Computed values

rhombohedral AlBiLaO6Sc (space group R3, no. 146) by r2SCAN meta-GGA => unit cell volume (hexagonal axes, Z = 3) 363.4 Å³
beta-Si2U by DFT (PBE) => unit-cell volume (3 atoms) 54.06 Å³, volume per atom 18.02 Å³
orthorhombic Ba2P2Pb (space group Cmc21, no. 36) by PET-OMat-S (machine-learned potential) => unit-cell volume 661.8 Å³, number of formula units Z 4, volume per atom 33.09 Å³
wurtzite BeSe (space group P63mc, no. 186) by DFT (PBEsol) => conventional cell volume (4 atoms) 67.51 Å³, volume per atom 16.88 Å³